First-principles data

With PET-MAD-S 1.6 (machine-learned potential), we obtain for MgHgZn₃Te₅ (Imm2) a conventional cell volume of 616.3 Å³ and a number of atoms in the cell of 20.
With DFT (PBEsol), we obtain for LaAlOSe₂ (P4/nmm) a cell volume of 205.4 Å³ and a number of formula units Z of 2.
With DFT (PBE), we obtain for NaCu5S3 (P6322) a unit cell volume (Z = 2) of 299.9 Å³ and a volume per atom of 16.66 Å³.
Calculations on MgCo₅Ga₄ (P4/mmm) with r2SCAN meta-GGA yield a unit-cell volume of 118.3 Å³ and a number of formula units Z of 1.
With r2SCAN meta-GGA, we obtain for Ca₂Mg₄SSe₅ (P1̄) a conventional cell volume of 263.3 Å³ and a number of atoms in the cell of 12.
Calculations on MgYAuCu (F4̄3m) with r2SCAN meta-GGA yield a unit-cell volume of 310.2 Å³, a number of atoms in the cell of 16 and a volume per atom of 19.39 Å³.
With MACE-MPA-0 (machine-learned potential), we obtain for sc arsenic a unit-cell volume (1 atom) of 20.23 Å³ and a volume per atom of 20.23 Å³.
Calculations on Pb2SiGe3 (Cm) with DFT (PBEsol) yield a unit cell volume of 331.3 Å³ and a number of formula units Z of 2.
With DFT (PBEsol), we obtain for SrB2PbO6 (R-3) a unit-cell volume (hexagonal axes) of 377.3 Å³ and a number of formula units Z of 3.
Calculations on In₂B₃AlAs₆ (Cm) with optB88-vdW yield a unit cell volume of 489.8 Å³, a number of formula units Z of 2 and a volume per atom of 20.41 Å³.
Calculations on Mg4SiTe6 (Cc) with r2SCAN+rVV10 yield a volume of the conventional unit cell of 1394 Å³ and a number of formula units Z of 4.
With SevenNet-0 (machine-learned potential), we obtain for SrLaAlO4 (I4mm) a unit cell volume (14 atoms) of 181.1 Å³.